First-principles data

r2SCAN+rVV10 run on PbGe2I6 [R-3m] finished: magnetic moment per atom = 0.00 μB per atom
r2SCAN run on alpha-AlCuCl4, 300 K finished: phonon thermal conductivity along the a axis = 0.50 W/(m·K), lattice thermal conductivity along the b axis = 0.50 W/(m·K), κL along c = 0.73 W/(m·K)
TASK run on CHI3 [P63], at 8 GPa finished: hole effective mass mh* harmonically averaged over directions = 0.479 m_e
DD-RSH-CAM with spin-orbit coupling run on SrHf(BO3)2 [R-3] finished: theoretical electronic band gap = 9.12 eV
r2SCAN run on rock-salt YAs [Fm-3m] finished: optical dielectric constant (real part, 633 nm) = 8.4, dielectric loss factor ε″ at 633 nm wavelength = 11
r2SCAN run on Eu2NiRhIn4 [Amm2] finished: Ni-site Vzz = 2.69 ×10²¹ V/m², nickel electric field gradient (EFG) asymmetry parameter = 0.90, Ni quadrupolar coupling constant CQ (absolute value) = 10.5 MHz, highest nuclear quadrupole resonance frequency of nickel = 5.94 MHz, Rh-site Vzz = 8.03 ×10²¹ V/m², rhodium electric field gradient (EFG) asymmetry parameter = 0.15
r2SCAN+rVV10 run on TaAgSrS4 [P21/m] finished: n(Ag 4d) per atom summed over filled states = 9.9, silver 4d band centre (filled states only, valence band top at zero) = -2.90 eV, n(Ta 5d) per atom summed over filled states = 3.7, n(S 3p) per atom summed over filled states = 4.8, sulfur 3p band centre (filled states only, valence band top at zero) = -2.32 eV
PBEsol+DMFT at 600 K, paramagnetic run on IrMg3O6 [R3], double counting: following, bands: pbesol, kelvin: 600 finished: gap in the paramagnetic DMFT spectral function = 0.4 eV, long-time local moment from DMFT = 1.98 μB, DMFT local moment μ_loc (instantaneous) = 2.37 μB